Simulation summary

Within r2SCAN, MoNi12Ge3 (space group P4/mmm) is found to have a volume of 11 Å³/atom.

Within HSE06, MgBe2ZnS4 (space group P-42m) (+2% biaxial strain in the (001) plane) is found to have a lowest optical phonon at the zone centre (negative if imaginary) of 117.3 cm⁻¹.

Within r2SCAN with HSE06 band edges, H_i in orthorhombic Sr2ZnO3 (space group Pnma, no. 62) (at the chemical potential limit most favorable to the defect) is found to have a formation energy with Fermi level at valence band top (charge +1) of -1.49 eV and a formation energy with Fermi level at valence band top (charge -1) of 5.25 eV.

Within r2SCAN, CsTlTiO3 (space group Cmcm) is found to have a mean Bader basin volume (Cs) of 35.0 Å³, a mean Bader basin volume (Tl) of 29.1 Å³, a mean Bader basin volume (Ti) of 7.9 Å³ and a mean Bader basin volume (O) of 16.5 Å³.

In on Cd's site in Mg2CdO3 (space group P-3m1) (in the growth that favours it most) was studied in r2SCAN with HSE06 band edges, where its formation energy with Fermi level at valence band top (charge +1) equals -2.37 eV and its formation energy with Fermi level at valence band top (charge 0) equals 1.25 eV.

Within r2SCAN+rVV10 with HSE06 band edges, I4/mcm RbN3(001) on Fd-3m Ge(100) is found to have a valence offset (film less substrate) of -3.10 eV and a conduction offset (film less substrate) of 1.79 eV.

Si on Ga's site in chalcopyrite InGaP2 (space group I-42d) (in the growth that favours it most) was studied in r2SCAN with HSE06 band edges, where its formation energy with Fermi level in mid gap equals 0.07 eV.

Within r2SCAN+rVV10, Ba2Ca2Sb2O (space group I4/mmm) is found to have an electron mass (in the ab plane) of 0.15 m_e and an electron mass (along c) of 1.1 m_e.